Computed values

- MgMnFe (space group Amm2): DFT-r2SCAN net moment 0.00 μB per atom
- monoclinic Pa3K4Si4O17 (space group C2/m): DFT-r2SCAN net moment 0.04 μB per atom
- rhombohedral MnCN2 (space group R-3m): DFT-r2SCAN net moment 0.00 μB per atom
- NiMn4O8 (space group C2/m): r2SCAN+U net moment 0.92 μB per atom
- monoclinic PdCsP2O7 (space group C2): DFT-r2SCAN net moment 0.00 μB per atom
- trigonal Mg4Ca2Sr3 (space group P-3m1): DFT-r2SCAN net moment 0.06 μB per atom
- orthorhombic MnGdRbS3 (space group Cmcm): r2SCAN+rVV10 net moment 0.00 μB per atom
- RhPd6Cu (space group P4/mmm): DFT-r2SCAN net moment 0.42 μB per atom
- orthorhombic GaCuSr6 (space group Amm2): DFT-r2SCAN net moment 0.07 μB per atom
- tetragonal Au2ScY2 (space group P4/mbm): DFT-r2SCAN net moment 0.29 μB per atom
- cubic Sc3AsS3 (space group I4132): r2SCAN+rVV10 net moment 0.00 μB per atom
- orthorhombic Rh2Si (space group Pnma): DFT-r2SCAN net moment 0.00 μB per atom